| Compound | Symmetry | Case | expt. | Theory | Remark | Result |
|---|---|---|---|---|---|---|
| NiPt2O6 | P-31m | - | - | HSE06 | - | largest absolute integrated magnetization in any Ni atomic sphere 1.76 μ_B; largest absolute integrated magnetization in any O atomic sphere 0.28 μ_B; largest absolute integrated magnetization in any Pt atomic sphere 0.21 μ_B |
| orthorhombic Cd4OS3 | Pmn2_1, orthorhombic | electron carriers | - | HSE06 + spin-orbit coupling | - | Seebeck coefficient α for a doping density of 1e+18/cm³ at 300 K -267 uV/K; Seebeck coefficient α for a doping density of 1e+19/cm³ at 300 K -102 uV/K; Seebeck coefficient α for a doping density of 1e+20/cm³ at 300 K -27 uV/K |
| BaPdS2 | Cmcm | electrons | - | r2SCAN + spin-orbit coupling | The undoped crystal's own electrons and holes change the coefficient by 10 μV/K or more up to 10¹⁹ per cm³ at 600 K and up to 10²⁰ at 900 K, and the second set's often at heavier doping and lower temperature too. Those values hang on the gap, and on giving electrons and holes the same relaxation time. r2SCAN usually makes a gap too narrow. HSE06 gives these bands a gap of 1.19 eV | maximum power factor divided by relaxation time at 300 K 19 ×10¹⁰ W/(m K² s); maximum power factor divided by relaxation time at 600 K 42 ×10¹⁰ W/(m K² s); maximum power factor divided by relaxation time at 900 K 59 ×10¹⁰ W/(m K² s) |
| monoclinic HAsTeO5 | P2_1/c, monoclinic | - | - | r2SCAN+rVV10 | - | χ (monolayer) 3.83 eV; layer height h from lowest to highest nucleus 6.10 Å; interlayer distance in the bulk crystal 6.92 Å; shortest interlayer contact 2.77 Å |
| tetragonal MgZrPd2 | I-4m2, tetragonal | - | - | MACE-MPA-0 (machine-learned potential) | - | speed of sound (shear waves, polycrystal) 1.829 km s⁻¹; elastic-constant Debye temperature TD 235.1 K |
| tetragonal Cs2GaF5 | P4/mmm, tetragonal | - | - | r2SCAN | - | DOS effective mass md* of the conduction band 0.57 m0; Nc at 300 K 1.1e+19 cm⁻³; energy separation to the next conduction band 1.77 eV; hole effective mass 11 m0; hole density-of-states effective mass 7.1 m0; Nv at 300 K 4.8e+20 cm⁻³ |
| monoclinic CuIrTeO6 | C2/c, monoclinic | - | - | r2SCAN+U | - | net magnetization 0.23 T; Fermi-level spin polarization -100 % |
| monoclinic Sc4GeAs2Se | P2/m, monoclinic | - | - | r2SCAN | - | formation energy per atom -1.5 eV atom⁻¹ |
| monoclinic Ag2Al2S3Te | C2, monoclinic | Cl_S defect (site 1 of 2), substituted fraction x = 1/12 | - | MACE-MPA-0 (machine-learned potential) | - | energy of substitution 0.3 eV |
| trigonal CsLiZnF6 | P312, trigonal | in the CsLiHgF6 lattice | - | HSE06 | - | lowest optical phonon frequency at Γ (imaginary shown as negative) -446.6 1/cm |
| orthorhombic La2CoIr | Amm2, orthorhombic | - | - | r2SCAN | - | TMF 436 K |
| sillimanite (Al2SiO5) | Pnma | Ti on Al's site, site 4c at 0.15 0.25 0.36, in the growth that favours it most | - | r2SCAN with HSE06 band edges | - | energy of formation for net charge +1 with the electron chemical potential at the VBM -3.11 eV; energy of formation for net charge 0 with the electron chemical potential at the VBM 1.32 eV; energy of formation for net charge -2 with the electron chemical potential at the VBM 14.04 eV; energy of formation for net charge -3 with the electron chemical potential at the VBM 21.61 eV |
| melt-quenched amorphous SiAlOx (Si:Al = 94:6) | - | - | - | r2SCAN+rVV10 | a learned potential made the glass; the cells have voids | isochoric specific heat capacity from harmonic phonons at 100 K 0.257 kJ/(kg K); isochoric specific heat capacity from harmonic phonons at 150 K 0.409 kJ/(kg K); isochoric specific heat capacity from harmonic phonons at 200 K 0.537 kJ/(kg K); isochoric specific heat capacity from harmonic phonons at 250 K 0.644 kJ/(kg K); isochoric specific heat capacity from harmonic phonons at 300 K 0.736 kJ/(kg K); isochoric specific heat capacity from harmonic phonons at 400 K 0.876 kJ/(kg K) |
| Pt2Al3 | I4/mmm | - | - | HSE06 | without LO-TO splitting | highest-frequency Γ mode without LO–TO splitting 425 1/cm |
| tetragonal Zr5H8 | I4/m, tetragonal | - | - | r2SCAN | - | Zr–H nearest-neighbor distance 2.07 Å |
| YAuGa | C2/m | - | - | r2SCAN | - | plasma energy ħω_p 4.24 eV; RMS Fermi velocity 6.55 ×10⁵ m/s; λ × ρ0 19.0 ×10⁻¹⁶ Ω m²; lowest plasma frequency ωp 3.74 eV; max. plasma freq. 4.58 eV; best-axis ρλ 16.9 ×10⁻¹⁶ Ω m² |
| monoclinic HgBeTe2 | Cm, monoclinic | - | - | r2SCAN+rVV10 and r2SCAN | signs depend on the cell's orientation | piezo coefficient d31 -0.2 pC/N; piezo coefficient d32 -2.1 pC/N; piezo coefficient d33 1.6 pC/N; piezo coefficient d35 -4.0 pC/N |
| rhombohedral K2LiAlH6 | R-3m, rhombohedral | electron carriers | - | r2SCAN + spin-orbit coupling | - | Seebeck coefficient α for a doping density of 1e+18/cm³ at 600 K -483 uV/K; Seebeck coefficient α for a doping density of 1e+19/cm³ at 600 K -288 uV/K; Seebeck coefficient α for a doping density of 1e+20/cm³ at 600 K -117 uV/K |
| triclinic CrPS4 | P-1, triclinic | - | - | r2SCAN+rVV10 | - | stiffness coefficient c11 133 GPa; stiffness coefficient c12 8.6 GPa; stiffness coefficient c13 6.6 GPa; stiffness coefficient c22 26.1 GPa; stiffness coefficient c23 8.0 GPa; stiffness coefficient c33 26.7 GPa |
| melt-quenched amorphous Nb0.57Ti0.43Ox | - | - | - | r2SCAN+rVV10 | a learned potential made the glass | volumetric mass density 4.17 g/cm3 |
| tetragonal BeCN2 | I-42d, tetragonal | P = 12 GPa | - | BLYP | - | calculated minimum direct band gap 4.405 eV |
| tetragonal In2ZrBr6 | P4/mnc, tetragonal | - | - | r2SCAN+rVV10 | - | crystal density 4.70 g/cm3 |
| Sc2AgGa | Fm-3m | - | - | LDA | - | lowest optical phonon frequency at Γ (imaginary shown as negative) 87.25 1/cm |
| tetragonal SrAg4Ga2 | P4_2/mnm, tetragonal | - | - | r2SCAN | - | atomic volume 20 Å3/atom |
| triclinic YPSe3S | P-1, triclinic | F_Se defect, Wyckoff site 2i, x = 0.08, y = 0.04, z = 0.73 | - | HSE06 | - | ε(0/+1) − Ev 0.84 eV; donor ionization energy (0/+1) 1.31 eV; acceptor ionization energy (-1/0) 1.23 eV; Ec − ε(-1/0) 0.92 eV |
| tetragonal Nb8Cu | I4/mmm, tetragonal | - | - | r2SCAN | - | crystal density 8.557 g/cm3; average nearest-neighbour interatomic distance 2.797 Å; lattice parameter along the a axis 9.628 Å; unit cell dimension c 3.378 Å; ⟨dNN⟩ (Cu site, 14-fold coordination) 2.982 Å |
| tetragonal BaC2 | I4/mmm, tetragonal | - | formation enthalpy = -18 kcal/mol, or -0.26 eV/atom (298 K) | rev-vdW-DF2 | - | formation energy per atom 0.0 eV atom⁻¹ |
| Ti4SiN3 | P63/mmc | - | - | r2SCAN+rVV10 | - | magnetic moment per atom 0.0 μB/atom |
| C20H8Br2O2 | P21/c | - | - | r2SCAN+rVV10 | - | a-axis hole effective mass 2.2 m0; effective mass of holes in the b direction 8.2 m0 |
| orthorhombic NpRhIr2B2 | Cmmm, orthorhombic | - | - | r2SCAN | - | bulk resistivity times mean free path along the axis where the product is largest 28.9 ×10⁻¹⁶ Ω m²; current spin polarisation P -9 % |
| double perovskite Ca2FeReO6 | - | (010)-oriented surface, 8.3 Å thick | - | PBEsol | doubtful: differences from other cells or methods may come from unequal k-meshes, smearings or other settings | maximum atom-resolved spin moment 3.139 μ_B |
| monoclinic LiSr2ReN4 | P2_1/m, monoclinic | - | - | r2SCAN+rVV10 | - | atomic volume 15 Å3/atom |